DFT results

DFT-r2SCAN gives 99Ru Mössbauer spectroscopy of IrRuTi2 (P4/mmm) a Ru isomer shift relative to Ru metal of -0.04 mm/s, an e²qQ for Ru of 0.15 mm/s, an electric field gradient V_zz at Ru of 1.90 ×10²¹ V/m² and a ruthenium electric field gradient (EFG) asymmetry parameter of 0.00.
DFT-r2SCAN predicts that 99Ru Mössbauer spectroscopy of C2CaRu2 (I4/mmm) has a Ru isomer shift relative to Ru metal of -0.29 mm/s, an e²qQ for Ru of 0.92 mm/s, an electric field gradient V_zz at Ru of 11.8 ×10²¹ V/m² and a ruthenium electric field gradient (EFG) asymmetry parameter of 0.00.
DFT-r2SCAN gives the 99Ru Mössbauer spectrum of SmRu3B2 (P6/mmm) a Ru isomer shift relative to Ru metal of -0.18 mm/s, an e²qQ for Ru of -0.51 mm/s, an electric field gradient V_zz at Ru of -6.58 ×10²¹ V/m² and a ruthenium electric field gradient (EFG) asymmetry parameter of 0.89.
DFT-r2SCAN gives 99Ru Mössbauer spectroscopy of Ru2SiZr (Cmcm) a Ru isomer shift relative to Ru metal of -0.27 mm/s, an e²qQ for Ru of -0.67 mm/s, an electric field gradient V_zz at Ru of -8.66 ×10²¹ V/m² and a ruthenium electric field gradient (EFG) asymmetry parameter of 0.78.
DFT-r2SCAN gives 99Ru Mössbauer spectroscopy of Ir2Nb3Ru (Cmmm) a Ru isomer shift relative to Ru metal of -0.02 mm/s, an e²qQ for Ru of 0.42 mm/s, an electric field gradient V_zz at Ru of 5.43 ×10²¹ V/m² and a ruthenium electric field gradient (EFG) asymmetry parameter of 0.02.
DFT-r2SCAN gives the 99Ru Mössbauer spectrum of Nb7Ru6B8 (P6/m) a Ru isomer shift relative to Ru metal of -0.14 mm/s, an e²qQ for Ru of 0.57 mm/s, an electric field gradient V_zz at Ru of 7.39 ×10²¹ V/m² and a ruthenium electric field gradient (EFG) asymmetry parameter of 0.92.